Calculated properties

When K₈BeZr₆Cl₂₀ (Fm3̄m) is calculated with r2SCAN+rVV10, the zirconium electric field gradient (EFG) asymmetry parameter is 0.00, the magnitude of e²qQ/h at the Zr site is 58.4 MHz and the highest-frequency Zr NQR line is 17.5 MHz.
We ran r²SCAN on 193Ir Mössbauer spectroscopy of Ti₆Fe₅Ir (Cmmm) and found that its Ir isomer shift relative to Ir metal is 2.28 mm/s.
We ran r²SCAN on UOs₄B₄ (I4₁/acd) and found that its computed band-gap energy is 0.00 eV.
We ran r²SCAN on strontium metavanadate (C2/m) and found that its shear modulus G is 22.4 GPa, its Young's modulus of elasticity is 52.4 GPa, its Poisson's ratio is 0.17, its density is 3.43 g/cm³, its bulk modulus of elasticity is 14.1 GPa and its universal anisotropic index is 13.
When electron transport in RhPS₄ (P1̄) is calculated with r2SCAN + spin-orbit coupling (remark: The undoped crystal's own electrons and holes change the coefficient by 10 μV/K or more up to 10¹⁸ per cm³ at 900 K, and the second set's often at heavier doping and lower temperature too. Those values hang on the gap, and on giving electrons and holes the same relaxation time. r2SCAN usually makes a gap too narrow. HSE06 gives these bands a gap of 2.11 eV), the (PF/τ)_max (300 K) is 14 ×10¹⁰ W/(m K² s), the (PF/τ)_max (600 K) is 27 ×10¹⁰ W/(m K² s) and the (PF/τ)_max (900 K) is 33 ×10¹⁰ W/(m K² s).
We ran r2SCAN + spin-orbit coupling on electron transport in Ca(SCN)₂·2H₂O (Pnma) and found that its Seebeck coefficient at 300 K and a carrier concentration of 1e+18 cm⁻³ is -662 μV/K, its Seebeck coefficient at 300 K and a carrier concentration of 1e+19 cm⁻³ is -464 μV/K, its Seebeck coefficient at 300 K and a carrier concentration of 1e+20 cm⁻³ is -271 μV/K and its Seebeck coefficient at 300 K and a carrier concentration of 1e+21 cm⁻³ is -112 μV/K.
When InGa3P3As (R3m) (on the lattice of InGa3P3Sb) is calculated with HSE12s, the computed band-gap energy is 0.79 eV.
When BaCuAlP₂ (Cmme) is calculated with r²SCAN, the distance to the convex hull is 99 meV/atom, the E_coh is 4.05 eV/atom and the density is 4.30 g/cm³.
When Ba₂SiTe₂S₂ (P2₁/m) is calculated with r2SCAN+rVV10, the mean atoms-in-molecules (AIM) charge on Ba is 1.47 e, the mean atoms-in-molecules (AIM) charge on Si is 1.88 e, the mean atoms-in-molecules (AIM) charge on Te is -0.99 e and the mean atoms-in-molecules (AIM) charge on S is -1.42 e.
When BaMgTe₂O₇ (Ama2) (absolute temperature 600 K) is calculated with r²SCAN, the phonon thermal conductivity is 2.2 W/m-K, the κL (isotopically pure) is 2.2 W/m-K, the phonon thermal conductivity for a grain size of 100 nm is 1.9 W/m-K, the thermal diffusivity due to phonons is 0.82 mm²/s, the constant-volume heat capacity is 2.70 MJ/(m³ K) and the heat-capacity-weighted anharmonic phonon linewidth as a percentage of frequency is 4.4.
We ran r²SCAN on LiSr2NH2 (Pnma) (at 300 K) and found that its phonon thermal conductivity is 4.1 W/m-K, its κL (isotopically pure) is 4.1 W/m-K, its phonon thermal conductivity for a grain size of 100 nm is 2.8 W/m-K, its thermal diffusivity due to phonons is 2.3 mm²/s, its constant-volume heat capacity is 1.80 MJ/(m³ K) and its heat-capacity-weighted anharmonic phonon linewidth as a percentage of frequency is 4.3.
We ran r²SCAN on YbNi₄P₂ (P4₂/mnm) and found that its single-crystal elastic constant C11 is 248 GPa, its single-crystal elastic constant C12 is 122 GPa, its single-crystal elastic constant C13 is 141 GPa, its single-crystal elastic constant C33 is 280 GPa, its single-crystal elastic constant C44 is 103 GPa and its single-crystal elastic constant C66 is 98.7 GPa.